First-principles data

We ran DFT (PBEsol) on NpCuTe2 (P21/c) and found that its unit cell volume (16 atoms) is 377.4 Å³.
When rhombohedral In3SnO6 (indium tin oxide) (No. 146) is calculated with DFT (r2SCAN), the unit cell volume (hexagonal axes) is 391.5 Å³ and the number of atoms in the cell is 30.
When Y3As2P (Immm) is calculated with MACE-MPA-0 (machine-learned potential), the unit cell volume is 290.4 Å³ and the number of atoms in the cell is 12.
We ran OFR2 on rhombohedral intermetallic BaNi3 (No. 166) and found that its unit cell volume (hexagonal axes) is 225.3 Å³ and its number of formula units Z is 3.
When triclinic Zn2Si2Bi3Sb (No. 1) is calculated with PET-OMat-S+D3(BJ) (machine-learned potential), the unit cell volume (8 atoms) is 237.7 Å³.
We ran hybrid DFT (HSE06) on AsP7 (R3) and found that its unit cell volume (hexagonal axes) is 499.7 Å³ and its number of formula units Z is 3.
We ran r2SCAN+D3(BJ) on C8H7Cl4N2O2 (P21/m) and found that its unit cell volume (Z = 2) is 535.6 Å³.
When tetragonal BeZnSe2 (beryllium zinc selenide) (No. 115) is calculated with PET-OMAD-S (machine-learned potential), the unit cell volume (4 atoms) is 78.06 Å³.